We ran HSE on FeGeF<sub>6</sub> [P-1] and found that its calculated electronic band gap is 3.57 eV.